{"formula": "MgCd3Te4", "sg": "Amm2, no. 38", "case": "point defect Cr_{Mg}", "xc": "r²SCAN+rVV10 with HSE06 band edges", "PL FWHM (300 K, hole capture, initial charge -1) [eV]": 0.23}
{"formula": "löllingite (iron diarsenide)", "xc": "DFT (r2SCAN)", "bulk elastic modulus [GPa]": 150}
{"formula": "PtAlO2", "sg": "R-3m", "xc": "DFT (r2SCAN)", "per-atom electron population of the occupied Pt(5d) states": 8.7, "occupied Pt 5d band center relative to the Fermi level [eV]": -3.24, "per-atom electron population of the occupied Al(3p) states": 0.7, "occupied Al 3p band center relative to the Fermi level [eV]": -7.18, "per-atom electron population of the occupied O(2p) states": 5.1, "occupied O 2p band center relative to the Fermi level [eV]": -6.34}
{"formula": "SrAl2Si2O8", "sg": "C2/c", "case": "electrons", "xc": "HSE06 + SOC", "max. power factor/τ (T = 300 K) [×10¹⁰ W/(m K² s)]": 2.9, "max. power factor/τ (T = 600 K) [×10¹⁰ W/(m K² s)]": 7.9, "max. power factor/τ (T = 900 K) [×10¹⁰ W/(m K² s)]": 15}
{"formula": "BiHgN", "sg": "C2/m, no. 12", "xc": "r²SCAN+rVV10", "rigidity modulus [GPa]": 5.6, "Young modulus [GPa]": 15.1, "negative ratio of transverse to axial strain": 0.34, "mass density [g/cc]": 7.56, "bulk modulus [GPa]": 8.7, "universal anisotropy index (5G_V/GR + KV/KR − 6)": 9.1}
{"formula": "Cu3NiTe4", "sg": "P-43m, no. 215", "xc": "SevenNet-l3i5 (machine-learned potential)", "remark": "without LO-TO splitting", "highest optical phonon frequency at Γ [1/cm]": 170}
{"formula": "NaCaSiO3(OH)", "sg": "P21, no. 4", "xc": "DFT (r2SCAN)", "remark": "without LO-TO splitting", "highest optical phonon frequency at Γ [1/cm]": 2547}
{"formula": "VZnGa", "sg": "P4/nmm, no. 129", "xc": "DFT (r2SCAN)", "calculated bandgap energy [eV]": 0.00}